1. MnWO₄ in P2/c, monoclinic: B3LYP unit cell volume 142.7 Å³, number of atoms in the cell 12, volume per atom 11.89 Å³